DFT results

Ti2TaNbC4 (P2/m)
functional: optB86b-vdW
ΔHf: -0.84 eV atom⁻¹

zirconium molybdenum palladium silicide Zr₃MoPd₂Si₃ (Amm2)
functional: DFT-HSE06
ΔHf: -1.01 eV atom⁻¹

rock-salt RbF (Fm3̄m)
functional: PET-OMat (a learned potential that was trained on PBE), at its own relaxed structure and not DFT's
ΔHf: -2.66 eV atom⁻¹
measured: formation enthalpy -549.3 kJ/mol (298 K)

Pd₄Ca₂SiGeP₂ (Amm2)
functional: DFT-HSE06
ΔHf: -0.93 eV atom⁻¹

C₁₄H₁₇ClO₃S (P2₁)
functional: r²SCAN+rVV10
ΔHf: -0.24 eV atom⁻¹

Sc-Ru-Rh compound Sc₂RuRh (P4/mmm)
functional: DFT-r2SCAN
ΔHf: -0.85 eV atom⁻¹

thallium lead zinc fluoride Tl₃PbZn₂F₉ (P3̄m1)
functional: DFT-r2SCAN
ΔHf: -2.31 eV atom⁻¹

Sr-Rh-Pd-Sn compound Sr₂Rh₄PdSn₃ (P4̄m2)
functional: DFT-r2SCAN
ΔHf: -0.58 eV atom⁻¹

Mg3Si6As8 (P4332)
functional: DFT-r2SCAN
ΔHf: -0.33 eV atom⁻¹

YFe4B2 (Cmmm)
functional: DFT-r2SCAN
ΔHf: -0.17 eV atom⁻¹

TiWNi6 (P-6m2)
functional: DFT-r2SCAN
ΔHf: -0.24 eV atom⁻¹

niobium fluoride NbF₅ (C2/m)
functional: PBE0
remark: it relaxed far from the starting structure
ΔHf: -3.25 eV atom⁻¹
measured: formation enthalpy -1813.8 kJ/mol (298 K)

Ca-Mg-Cu compound Ca₂Mg₃Cu (R3̄m)
functional: DFT (LDA)
remark: doubtful: it includes the strain energy of another functional's geometry
ΔHf: -0.05 eV atom⁻¹

Fe-Co-Ga compound Fe₂Co₃Ga (P3̄m1)
functional: DFT-r2SCAN
ΔHf: -0.24 eV atom⁻¹

TaZnSi2 (P4/mmm)
functional: DFT-PBEsol
ΔHf: 0.02 eV atom⁻¹

Y-In compound Y₂In₃ (Cmce)
functional: DFT-r2SCAN
ΔHf: -0.50 eV atom⁻¹

titanium vanadium nitride TiVN₂ (R3̄m), no spin
functional: DFT-r2SCAN
ΔHf: -1.56 eV atom⁻¹

NaWO3 (Pm-3m)
functional: DFT-r2SCAN
ΔHf: -2.29 eV atom⁻¹

SnBaSi₂O₆ (Cmcm)
functional: DFT-r2SCAN
ΔHf: -2.83 eV atom⁻¹

Sr-La-Au compound Sr₂LaAu (P4mm)
functional: DFT-r2SCAN
ΔHf: -0.39 eV atom⁻¹

Na₂CaP₂S₆·8H₂O (C2/c)
functional: r²SCAN+rVV10
ΔHf: -1.11 eV atom⁻¹

Na4Np3VS8 (R-3m)
functional: DFT-r2SCAN
ΔHf: -1.76 eV atom⁻¹

Cm₂Tc₂O₇ (Fd3̄m)
functional: DFT-r2SCAN
ΔHf: -2.58 eV atom⁻¹

hafnium niobium carbide HfNb₂C₃ (P3̄m1)
functional: MS1
ΔHf: -0.50 eV atom⁻¹

tantalum nickel silicide TaNi₃Si₂ (C2/m)
functional: r²SCAN-L
remark: doubtful: it includes the strain energy of another functional's geometry
ΔHf: -0.44 eV atom⁻¹

Rh-Pt compound Rh₃Pt₅ (I4̄m2)
functional: DFT-r2SCAN
ΔHf: -0.02 eV atom⁻¹

Pd-Ag-Al-Ga compound Pd₄Ag₂AlGa (Pmmm), 2 + 2 superlattice
functional: DFT-PBEsol
ΔHf: -0.53 eV atom⁻¹

HfZnP (P21/m)
functional: r²SCAN+rVV10
ΔHf: -0.88 eV atom⁻¹

Co-Pd compound CoPd (R3̄m)
functional: DFT-r2SCAN
ΔHf: 0.06 eV atom⁻¹

titanium arsenide TiAs (P6₃/mmc)
functional: DFT-r2SCAN
ΔHf: -1.06 eV atom⁻¹

lithium copper fluoride LiCuF₆ (C2/c)
functional: DFT-r2SCAN
ΔHf: -1.53 eV atom⁻¹

Sc₄SbTeSeS (P2/m)
functional: DFT-r2SCAN
ΔHf: -1.60 eV atom⁻¹